DFT results

According to r2SCAN+SOC, the (010) surface of Zr2S3 (space group C2/m) (10.7 Å film) has an electron work function of 4.05 eV.

According to DFT (r2SCAN), the (010) face of Ni₃BaAs₂ (space group C2/m) (ISPIN = 1) has an electron work function of 3.18 eV.